trigonal SnSe$_{2}$O$_{6}$ (space group No. 147) by r2SCAN+U+rVV10 => unit cell volume 129.8 Å³, number of formula units Z 1, volume per atom 14.42 Å³
monoclinic AuAg$_{5}$Pd$_{12}$ (space group No. 12) by r²SCAN => cell volume V (36 atoms) 564.1 Å³
ZrAuAg2 (space group I-4m2) by r²SCAN => cell volume V 146.6 Å³, number of formula units Z 2, volume per atom 18.33 Å³
Ti2MoAl5 (space group P4/mmm) by PBEsol => volume of the conventional unit cell 122.6 Å³, number of formula units Z 1